Within r²SCAN, trigonal O21 P6 Si1 Th2 (#165) is found to have a unit cell volume of 918.6 Å³ and a number of atoms in the cell of 60.
Within r²SCAN, orthorhombic Mg1 O4 W1 (#63) is found to have a conventional cell volume (Z = 4) of 317.0 Å³.
tetragonal ordered K0.25Rb0.75LiTe (#107) was studied in DFT-LDA, where its unit cell volume equals 700.6 Å³ and its number of atoms in the cell equals 24.
Within r²SCAN, monoclinic B16 Pt15 Si1 (#8) is found to have a unit cell volume (64 atoms) of 740.5 Å³.
Within PET-OMAD-S+D3(BJ) (machine-learned potential), orthorhombic As3 Cd2 Cs1 Mg2 (#47) is found to have a conventional cell volume (8 atoms) of 197.6 Å³.
Within GGA-PBE, cubic perovskite AgMgF3 (#221) is found to have a cell volume (5 atoms) of 63.40 Å³ and a volume per atom of 12.68 Å³.
Within r²SCAN, Na2BaO (P4/nmm) is found to have a cell volume of 234.0 Å³ and a number of formula units Z of 2.
cubic Al1 Sn1 V6 (#200) was studied in HSE, where its unit cell volume equals 112.8 Å³ and its number of atoms in the cell equals 8.
Within HSE, tetragonal Ta2 Ti1 (#139) (remark: doubtful: it relaxed to a cell whose proportions differ from the given one's by over 8%) is found to have a unit-cell volume (Z = 2) of 107.4 Å³ and a volume per atom of 17.91 Å³.
NiCu8 (I4/mmm) was studied in MEAM (force field), where its volume of the unit cell (18 atoms) equals 210.5 Å³ and its volume per atom equals 11.69 Å³.
kesterite Cu2ZnGeS4 was studied in HSE12s, where its volume of the conventional unit cell equals 304.4 Å³, its number of formula units Z equals 2 and its volume per atom equals 19.02 Å³.
Within r²SCAN+rVV10, hexagonal La2 Ni2 Te1 (#187) is found to have a cell volume V (5 atoms) of 124.7 Å³.
orthorhombic Al1 Cu1 Ta1 (#74) was studied in SOGGA, where its cell volume (12 atoms) equals 169.2 Å³.
Within r²SCAN+rVV10, RbAgPuSeS2 (P21/m) is found to have a volume of the unit cell of 328.0 Å³ and a number of atoms in the cell of 12.
Within GGA-PBEsol, cubic Ge1 Mo2 Ti1 (#225) is found to have a unit cell volume of 237.8 Å³ and a number of atoms in the cell of 16.
Within GGA-PBE, monoclinic InGaO3 is found to have a volume of the conventional unit cell (Z = 4) of 256.8 Å³.
rhombohedral As1 Li3 P2 Y2 (#160) was studied in r²SCANh, where its cell volume (hexagonal axes, Z = 3) equals 437.3 Å³.
rhombohedral Cd1 Cr1 S2 (#160) was studied in DFT-LDA, where its unit cell volume (hexagonal axes) equals 257.0 Å³ and its number of atoms in the cell equals 12.
Within DFT-LDA, hexagonal Hf1 N2 Nb1 (#187) is found to have a volume of the unit cell (Z = 1) of 42.67 Å³.
cubic SrF2 (Fm-3m) was studied in BEEF-vdW, where its unit cell volume (12 atoms) equals 207.7 Å³.
hexagonal H1 K1 (#194) was studied in PET-OMAD-S (machine-learned potential), where its volume of the conventional unit cell equals 87.65 Å³ and its number of formula units Z equals 2.
Hg2Zn2SSe3 (R3m) was studied in PET-OMAD-S (machine-learned potential), where its unit cell volume (hexagonal axes, 24 atoms) equals 590.1 Å³.
Within GGA-PBEsol, rhombohedral As1 Cu1 Se1 Si1 (#160) is found to have a unit cell volume (hexagonal axes, 12 atoms) of 244.7 Å³ and a volume per atom of 20.39 Å³.
half-Heusler LiMgSb was studied in r²SCAN, where its cell volume V equals 291.7 Å³ and its number of formula units Z equals 4.